We ran DFT-r2SCAN on Y2Co2AlSn3 (Cm, no. 8) and found that its Vzz at the Al nucleus is 2.95 ×10²¹ V/m², its Al quadrupolar asymmetry parameter ηQ is 0.00, its abs(CQ) for Al is 10.4 MHz and its frequency of the uppermost Al NQR line is 3.13 MHz.
We ran r²SCAN+rVV10 on Pnma TiB(001) on Pm-3m NdCd(100) and found that its work per unit area to separate the interface into two free surfaces is 3.08 J m⁻² and its shortest distance across the interface is 2.33 Å.
When BaLa2MgCo (P4/mmm, no. 123) is calculated with DFT-r2SCAN, the Vzz at the Co nucleus is -9.34 ×10²¹ V/m², the Co quadrupolar asymmetry parameter ηQ is 0.00, the abs(CQ) for Co is 94.9 MHz and the frequency of the uppermost Co NQR line is 20.3 MHz.
When V6MoSe11S3 (R3, no. 146) is calculated with r²SCAN+D4, the energy barrier for interlayer sliding is 1.40 meV Å⁻².
When Ta0.62Zr0.27Si0.06Ba0.05O2.26 glass is calculated with r²SCAN+rVV10 (remark: a learned potential made the glass; this method failed its lab check; its conductivities tend to be low), the AF thermal conductivity at 100 K is 0.353 W/m-K, the AF thermal conductivity at 150 K is 0.476 W/m-K, the AF thermal conductivity at 200 K is 0.565 W/m-K, the AF thermal conductivity at 250 K is 0.631 W/m-K, the AF thermal conductivity at 400 K is 0.743 W/m-K and the AF thermal conductivity at 500 K is 0.780 W/m-K.
We ran DFT-r2SCAN on monoclinic Ga2S3 (Cc, no. 9) and found that its elastic modulus c11 is 59.8 GPa, its elastic modulus c12 is 19.3 GPa, its elastic modulus c13 is 16.9 GPa, its elastic modulus c22 is 64.7 GPa, its elastic modulus c23 is 21.8 GPa and its elastic modulus c33 is 113 GPa.
When Ba3Sn2O7 (I4/mmm, no. 139) is calculated with DFT-r2SCAN, the CBM effective mass is 0.39 m_0.
We ran DFT-HSE06 on Ga4SbAs3 (P-43m, no. 215) and found that its ε∞ is 11.8, its RI is 3.43, its optical anisotropy Δn is 0.000, its normal-incidence reflectivity from ε∞ is 0.301 and its electronic polarizability volume is 35.8 Å³ per formula unit.
We ran DFT-r2SCAN on AgCuBrI (P3m1, no. 156) and found that its mean atomic volume is 28.6 Å³ per atom.
We ran r²SCAN+rVV10 with HSE06 band edges on the point defect N_Se in MgHgZn2Se4 (I-42m, no. 121) (at the defect's most favorable μ limit) (remark: further charges may be stable) and found that its ΔEf(q = +1) with the Fermi energy at the VBM is 4.24 eV, its ΔEf(q = 0) with the Fermi energy at the VBM is 3.94 eV and its ΔEf(q = -1) with the Fermi energy at the VBM is 4.06 eV.
We ran r²SCAN+rVV10 on I4mm BaSrTi2O6(110) [perovskite (100)] on Pm-3m BaSnO3(100) and found that its work per unit area to separate the interface into two free surfaces is 2.87 J m⁻², its shortest distance across the interface is 2.04 Å and its interface dipole (ID) is -2.06 eV.
When Pb2Ga4SiO10 (Fdd2, no. 43) is calculated with DFT-r2SCAN, the magnetization M is 0.00 μB/atom.
When Li3Ba2CdBi4 (P-4m2, no. 115) is calculated with r²SCAN+rVV10, the DOS(EF) (with SOC) is 0.10 per eV per atom.
We ran DFT-r2SCAN on Sr2AuAs (R-3m) and found that its mean atomic volume is 32.5 Å³ per atom.
Measurements on CoS2 (Pa-3) find a bulk modulus of 118.3 GPa (cattierite, single crystal, isothermal, linear P-V fit to 3.6 GPa, static compression). When pyrite CoS2 is calculated with PBE0, the bulk modulus B is 85 GPa.
We ran r²SCAN+rVV10 on Tl2Hg2PaI6 (C2/m) and found that its avg. Bader vol. (Tl) is 34.2 Å^3, its avg. Bader vol. (Hg) is 42.5 Å^3, its avg. Bader vol. (Pa) is 22.5 Å^3 and its avg. Bader vol. (I) is 48.0 Å^3.